Simulation summary

ordered Cd0.8Zn0.2S (space group R3m)
functional: r2SCAN with spin-orbit coupling
spin splitting at the valence edge in r2SCAN: 0.000 meV
linear coefficient of the valence edge's spin splitting in r2SCAN: 0.04 eV Å
share of Rashba's pattern in the valence edge's spins in r2SCAN: 0.00 %
spin splitting at the conduction edge in r2SCAN: 0.000 meV
linear coefficient of the conduction edge's spin splitting in r2SCAN: 0.00 eV Å